First-principles data

## orthorhombic MnCoGe, dilute substitutional boron impurity at the germanium site (BGe)
r²SCAN results
remark: with a chemical potential of 0.0 eV for the replaced atom
heat of solution from its element: 0.37 eV

## theta-TaN (P-6m2, hexagonal), Zn at infinite dilution
r²SCAN results
remark: it replaces Ta; with a chemical potential of -1.59 eV for the replaced atom
heat of solution from its element: 2.74 eV

## orthorhombic NiSi (Pnma, orthorhombic), P at infinite dilution
r²SCAN results
remark: it replaces Si; with a chemical potential of -0.31 eV for the replaced atom
heat of solution from its element: -0.16 eV

## rhombohedral Sb (R-3m, rhombohedral), P at infinite dilution
r2SCAN+rVV10 results
remark: it replaces Sb
heat of solution from its element: 0.45 eV
heat of solution at saturation: 0.45 eV
change of volume: -12.2 Å³ per solute atom

## C14 NbMn2, La at infinite dilution
r²SCAN results
remark: it replaces Nb; with a chemical potential of -0.17 eV for the replaced atom
heat of solution from its element: 1.81 eV